Simulation summary

Task: estimate the PBEsol+DMFT result for Ni2AgCuIn2 in P3m1, #156 (under biaxial strain of -3% in the (11-20) plane).
Answer: Sommerfeld coefficient 8.082 mJ/(mol K²)

Q: What does DFT-r2SCAN give for Ti4InGaN2 in P-6m2, #187?
A: The energy above the convex hull is 4 meV/atom, the atomization energy per atom is 5.46 eV atom⁻¹, the DOS(EF) is 0.45 per eV per atom, the bare electronic specific heat coefficient γ is 8.40 mJ/(mol K²) and the ρ_calc is 6.17 g/cm^3.